Simulation summary

Li2GeS3 (Cmc21)
functional: HSE06
computed band gap: 3.51 eV

SrMg2P2 (P-3m1)
functional: r2SCAN
energy above hull: 0.0 meV/atom
cohesive energy: 3.55 eV/atom
density: 2.83 g/cm³

thortveitite-type In2Si2O7
functional: r2SCAN
mean static permittivity: 8.6
mean polar phonon: 67 meV
mean phonon: 57 meV

Sr2CoO3Br (P21/m)
functional: r2SCAN+U+rVV10
magnetic moment: 0.00 μB per atom